First-principles data

Crystal	Symmetry	System	Functional	Remark	Result
tin arsenide SnAs2	Pnnm	-	DFT (r2SCAN)	-	density 5.94 g/cm³; energy above competing phases 61 meV/atom; cohesive energy 2.99 eV/atom; states at Fermi level 0.31 per eV per atom
R-3m strontium cyanamide (01-12)/P-3m1 BaMg2P2 (0001)	-	-	r2SCAN+rVV10 with HSE06 band edges	-	valence offset (film less substrate) -2.28 eV; conduction offset (film less substrate) 0.37 eV
Be5S4Te	P2_1	carriers: holes	HSE06 with spin-orbit coupling where it matters, at 300 K	-	density-of-states mass of the holes in HSE06 0.83 mₑ
AsCaGaO	P6_3mc	+0.75% shear strain between [0001] and [1-100]	HISS	-	theoretical band gap 2.8 eV
Mg5O6	I4/mmm	-	DFT (r2SCAN)	-	volume 10 Å³/atom
sodium palladium indium fluoride NaPdInF6	P-31c	-	DFT (r2SCAN)	-	site moments (Pd) 1.43 μB; site moments (F) 0.07 μB
MgPd7Te2	I4/mmm	neutral Pd interstitial, 30-atom cell, from the pure elements	r2SCAN+rVV10	-	formation energy 0.1 eV
C10H8N14Zn	P-1	-	hybrid DFT (HSE06)	-	theoretical band gap 3.7 eV
AlCr2O7Sr2Y	Ima2	-	r2SCAN+U	-	elastic constant (C11) 155 GPa; elastic constant (C12) 57.6 GPa; elastic constant (C13) 56.8 GPa; elastic constant (C22) 239 GPa; elastic constant (C23) 85.0 GPa; elastic constant (C33) 264 GPa
P4_2/mnm magnesium fluoride (110) grown on Fm-3m lead sulfide (110), fit 3	-	-	r2SCAN+rVV10	-	work of separation 0.326 J/m²; shortest distance across 2.62 Å; interface dipole 0.565 eV
AsFMg2O4	Cc	-	DFT (r2SCAN)	-	elastic constant (C46) 3.8 GPa
Ir2Cu2Pd intermetallic	R-3m	-	DFT-PBEsol	-	lowest optical phonon at the zone centre (negative if imaginary) 57.97 cm⁻¹
P-6m2 niobium nitride (10-11) grown on Pnma Sr2Sn (001)	-	-	r2SCAN+rVV10	this method failed a lab check: work of separation	work of separation 1.57 J/m²
indium gallium aluminum phosphide In4GaAl3P8	P-4m2	-	SCAN	doubtful: it includes the strain energy of another functional's geometry	formation energy -0.5 eV/atom
copper niobium oxide CuNb2O6	Pbcn	-	r2SCAN+U	-	shear modulus 68 GPa; Young's modulus 175 GPa
Ni2CuAl4 intermetallic	R3m	(11-20) facet, 5.5 Å film	DFT (LDA)	-	theoretical band gap 0.0 eV
half-Heusler PdSbY	-	interstitial H atom, in the growth that favours it most	r2SCAN with HSE06 band edges	-	formation energy with Fermi level in mid gap 1.54 eV
strontium iridium oxide Sr3IrO5	P4/mbm	-	DFT (r2SCAN)	-	density 6.69 g/cm³; energy above competing phases 30 meV/atom; cohesive energy 5.32 eV/atom
SSeSn2	I4_1/amd	-	SCAN	-	formation energy -0.4 eV/atom
53.3HfO2–24.4SrO–11.1La2O3–11.1BaO glass (mol%)	-	-	r2SCAN+rVV10	a learned potential made the glass	harmonic heat capacity (100 K) 0.150 J/(g K); harmonic heat capacity (150 K) 0.210 J/(g K); harmonic heat capacity (200 K) 0.253 J/(g K); harmonic heat capacity (250 K) 0.283 J/(g K); harmonic heat capacity (300 K) 0.304 J/(g K); harmonic heat capacity (400 K) 0.330 J/(g K)
Cd7S2Se3Te2	R3m	-	r2SCAN+rVV10	-	volume 29 Å³/atom
MgNi2Ga5 intermetallic	Immm	-	DFT (r2SCAN)	-	width of hyperbolic range 0.00 eV; mean interband ε2 from 800 to 2500 nm 44
VWMo3 intermetallic	Cmcm	-	DFT (r2SCAN)	-	resistivity times mean free path along worst axis 10.0 ×10⁻¹⁶ Ω m²
cubic perovskite BaRuO3	Pm-3m	at 300 K	DFT (r2SCAN)	-	frequency below which heat is carried (50%) 91 cm-1; frequency below which heat is carried (90%) 251 cm-1
C12H12CdO6	C2/c	-	hybrid DFT (HSE06)	-	theoretical band gap 3.1 eV
Pd4Cd3Al intermetallic	I4/mmm	-	r2SCAN+SOC	-	formation energy -0.5 eV/atom
lithium iridium technetium oxide Li4IrTcO6	C2	-	DFT (r2SCAN)	-	site moments (Ir) -0.04 μB; site moments (Tc) 1.21 μB
SrPdCu2Ga	Imm2	-	DFT (r2SCAN)	-	absorption of a small sphere in water (400 to 700 nm) 28 μm²/μm³; absorption of a small sphere in water (700 to 1350 nm) 4.6 μm²/μm³
Ba2Fe7O18	P-1	-	r2SCAN+U	-	elastic constant (C45) -3.2 GPa; elastic constant (C46) -3.1 GPa; elastic constant (C56) 3.7 GPa
Mg2V2O7	P-1	-	DFT (r2SCAN)	-	elastic constant (C24) 1.8 GPa; elastic constant (C25) 5.3 GPa; elastic constant (C26) 14.1 GPa; elastic constant (C34) -10.2 GPa; elastic constant (C35) 19.0 GPa; elastic constant (C36) -3.0 GPa
nickel palladium silicide NiPdSi	P-62m	-	DFT (r2SCAN)	-	density 8.60 g/cm³; energy above competing phases 41 meV/atom; cohesive energy 5.08 eV/atom; states at Fermi level 0.23 per eV per atom
MgY2HfO6	R-3	on the lattice of MgLa2HfO6	HSEsol	-	lowest optical phonon at the zone centre (negative if imaginary) 130.4 cm⁻¹